Calculated properties

DFT-PBEsol predicts that Ru3AuAl4 (Pmmm) has a lowest ω_opt(Γ) (< 0 if imaginary) of 94.57 cm-1, a total EPC strength λ of 0.103 and an electron mean free path at 300 K of 39.46 nm.